DFT results

compound	space group	functional	result
BiTiRuO$_{6}$	P312	DFT-r2SCAN	sizes of spin moments (with spin-orbit coupling, Ru) 1.52 μB
HfPtAu	P4/mmm	DFT-r2SCAN	absorption of a small sphere in water (400 to 700 nm) 7.7 μm²/μm³; absorption of a small sphere in water (700 to 1350 nm) 7.2 μm²/μm³